Simulation summary

Q: What does PBEsol give for As1 Ga1 In1 Sb1 (P3m1)?
A: The volume of the conventional unit cell is 113.9 Å³ and the number of atoms in the cell is 4.

Q: What does rSCAN give for Ca1 Mg5 P4 (P-3m1)?
A: The unit cell volume (Z = 1) is 203.3 Å³ and the volume per atom is 20.33 Å³.

Task: estimate the MACE-MPA-0 (machine-learned potential) result for Hf3 In1 O1 (Cmcm).
Answer: cell volume V 351.8 Å³ and number of atoms in the cell 20

Q: What does PBE give for Nb5 Ti3 (Im-3m)?
A: The unit-cell volume (Z = 2) is 282.4 Å³.

Q: What does PBEsol give for WRu2Zn (Fm-3m)?
A: The unit-cell volume (16 atoms) is 221.8 Å³.

Q: What does MACE-MPA-0 (machine-learned potential) give for CoRh (P4/nmm)?
A: The volume of the conventional unit cell (4 atoms) is 51.19 Å³.

Task: estimate the PET-OMAD-S (machine-learned potential) result for ordered Nb0.4Ta0.6C (R3m).
Answer: unit cell volume (hexagonal axes, 30 atoms) 383.5 Å³

Q: What does PET-OMat-S+D3(BJ) (machine-learned potential) give for Al1 Ga1 N6 Y4 (R3)?
A: The conventional cell volume (hexagonal axes) is 546.7 Å³ and the number of formula units Z is 3.

Q: What does r2SCAN give for Eu2Ge (Pnma)?
A: The unit cell volume is 355.1 Å³ and the number of atoms in the cell is 12.

Q: What does r2SCAN+rVV10 give for Co(OH)F (Pmn21)?
A: The unit-cell volume (Z = 2) is 70.72 Å³ and the volume per atom is 8.840 Å³.

Task: estimate the r2SCAN result for B13 C2 (R-3m).
Answer: conventional cell volume (hexagonal axes, Z = 3) 334.1 Å³ and volume per atom 7.423 Å³

Task: estimate the MACE-MPA-0 (machine-learned potential) result for NbCo2Al6 (Fmmm).
Answer: conventional cell volume 507.3 Å³ and number of atoms in the cell 36